DFT results

According to r²SCAN, RuIr (space group #51) has a cell volume of 55.36 Å³ and a number of formula units Z of 2. At the PET-OMat-S+D3(BJ) (machine-learned potential) level, TiSnS2Se2 (space group P3m1) shows a unit cell volume of 131.7 Å³, a number of formula units Z of 1 and a volume per atom of 21.96 Å³. At the PET-MAD-S 1.6 (machine-learned potential) level, SrHgSn2 (space group Cmcm) shows a unit cell volume of 478.9 Å³ and a number of formula units Z of 4. At the r2SCAN+rVV10 level, NiFe2Se3 (space group #2) shows a unit cell volume (Z = 2) of 235.7 Å³. At the PET-MAD-S 1.6 (machine-learned potential) level, Cu2HgSiS4 (space group I-4) shows a unit cell volume (Z = 2) of 309.1 Å³. According to r2SCAN+rVV10, LiMoO3(OH)·H2O (space group #4) has a unit cell volume of 183.8 Å³ and a number of atoms in the cell of 20. According to rev-vdW-DF2, PbSi3C3Sn (space group #156) has a unit cell volume (16 atoms) of 249.7 Å³. According to PET-MAD-S 1.6 (machine-learned potential), Y2CN2O2 (space group P-3m1) has a cell volume (7 atoms) of 97.59 Å³. According to HSE06+D3(BJ), Nb4SeS (space group #74) has a unit cell volume of 397.7 Å³ and a number of formula units Z of 4. At the PET-OMAD-S (machine-learned potential) level, silicon carbide (SiC) (space group #156) shows a unit cell volume of 103.5 Å³, a number of formula units Z of 5 and a volume per atom of 10.35 Å³. According to PBE+D3(BJ), ordered InSe0.5S0.5 (space group #164) has a unit-cell volume of 223.4 Å³ and a number of atoms in the cell of 8. At the GGA-PBEsol level, Si2CN4 (space group #41) shows a unit-cell volume of 374.4 Å³ and a number of formula units Z of 4. According to LDA, Ca2Cu2BiSb (space group #115) has a cell volume (12 atoms) of 265.2 Å³. At the r²SCAN level, rhombohedral YOF (space group R-3m) shows a volume of the unit cell (hexagonal axes) of 236.0 Å³ and a number of formula units Z of 6. According to r²SCAN, Sr2ScNi3As4 (space group #115) has a unit cell volume of 187.7 Å³ and a number of formula units Z of 1. At the r²SCAN level, Ti5Pd4Zn (space group Pmmm) shows a unit cell volume of 154.2 Å³ and a number of formula units Z of 1. According to r²SCAN, full-Heusler Co2FeSi has a unit cell volume of 175.7 Å³, a number of atoms in the cell of 16 and a volume per atom of 10.98 Å³. At the SevenNet-l3i5+D3(BJ) (machine-learned potential) level, CsRbPdSe2 (space group #12) shows a conventional cell volume of 613.2 Å³ and a number of atoms in the cell of 20. At the r²SCAN level, Sr2CaAlWN5 (space group #1) shows a cell volume (20 atoms) of 324.8 Å³. At the r2SCAN+rVV10 level, ZrSbSe2 (space group #164) shows a unit cell volume (Z = 2) of 221.1 Å³ and a volume per atom of 27.64 Å³. According to HSE06, NaLi2Se8S (space group #44) has a cell volume of 579.0 Å³ and a number of atoms in the cell of 24. According to PET-OMat-S (machine-learned potential), TiAgCu4 (space group F-43m) has a unit cell volume of 323.6 Å³ and a number of formula units Z of 4. At the r2SCANh level, SrZn13S14 (space group P3) shows a cell volume V of 573.4 Å³ and a number of atoms in the cell of 28. According to OFR2, Pt7Cu (space group #225) has a volume of the conventional unit cell of 470.5 Å³ and a number of formula units Z of 4.